Computed values

NiPtGa (C2/m)
functional: r²SCAN
volume of the conventional unit cell (12 atoms): 159.0 Å³

CaSb4O8 (P-1)
functional: r²SCAN
volume of the conventional unit cell (Z = 1): 202.2 Å³